Calculated properties

## K2WCl2F4 [No. 12]
r2SCAN+U results
average net Bader charge per K atom: 0.90 e
average net Bader charge per W atom: 2.58 e
average net Bader charge per Cl atom: -0.69 e
average net Bader charge per F atom: -0.75 e

## K2SrCdBiSb [No. 26]
r2SCAN+rVV10 results
average net Bader charge per K atom: 0.72 e
average net Bader charge per Sr atom: 1.40 e
average net Bader charge per Cd atom: 0.09 e
average net Bader charge per Bi atom: -1.37 e
average net Bader charge per Sb atom: -1.55 e